Xe in P63/mmc, -3.6% biaxial strain in the (0001) plane by r²SCAN+D3(BJ) => energy difference ΔE with respect to the unstrained lattice 4.503 meV/atom, average of the two in-plane principal stresses (tension taken as positive) -0.374 GPa
GaRuCl6 in R-3, (0001) biaxial strain, ε = +1.5% by CHGNet 0.3.0 (machine-learned potential) => energy difference ΔE with respect to the unstrained lattice 0.553 meV/atom, average of the two in-plane principal stresses (tension taken as positive) 0.274 GPa
Na3Ag3Sb2 in R-3m, +1% uniaxial strain along [0001] by r2SCAN => energy difference ΔE with respect to the unstrained lattice 0.316 meV/atom, uniaxial stress (tension positive) 0.388 GPa
Ga2NiBa in Cmcm, [001], [010] shear strain component = +2.25% by PET-OMat-S (machine-learned potential) => energy difference ΔE with respect to the unstrained lattice 0.446 meV/atom, shearing stress 0.349 GPa
bcc elemental iron, uniaxially strained by -2.4% along [111] by EAM (force field) => energy difference ΔE with respect to the unstrained lattice 6.040 meV/atom, uniaxial stress (tension positive) -6.867 GPa
SnSi4 in I-4m2, (001) biaxial strain, ε = -2% by GFN1-xTB (tight binding) => energy difference ΔE with respect to the unstrained lattice 6.664 meV/atom, average of the two in-plane principal stresses (tension taken as positive) -2.229 GPa
zinc-blende BeS in F-43m, -3% biaxial strain in the (001) plane by MS-PBEl => energy difference ΔE with respect to the unstrained lattice 15.82 meV/atom, average of the two in-plane principal stresses (tension taken as positive) -5.946 GPa
VNiO4 in Imma, +2.4% (001) biaxial strain, out-of-plane dimension fixed by PBEsol (remark: doubtful) => energy difference ΔE with respect to the unstrained lattice 17.43 meV/atom, average of the two in-plane principal stresses (tension taken as positive) 12.27 GPa
AuAgPt6 in P4/mmm, (001) biaxial strain, ε = -1.5% by PBEsol (remark: doubtful) => energy difference ΔE with respect to the unstrained lattice 5.552 meV/atom
Al2Cu6CoRu3 in Cm, +4.5% [010] uniaxial strain, lateral dimensions fixed by r2SCAN (remark: doubtful) => energy difference ΔE with respect to the unstrained lattice 22.30 meV/atom, uniaxial stress (tension positive) 12.13 GPa
monoclinic copper germanium sulphide, (100) biaxial strain, ε = -2% by SevenNet-0 (machine-learned potential) => energy difference ΔE with respect to the unstrained lattice 5.594 meV/atom, average of the two in-plane principal stresses (tension taken as positive) -2.381 GPa
AlBAs2 in P-4m2, -1% biaxial strain in the (001) plane by TM => energy difference ΔE with respect to the unstrained lattice 2.016 meV/atom, average of the two in-plane principal stresses (tension taken as positive) -1.821 GPa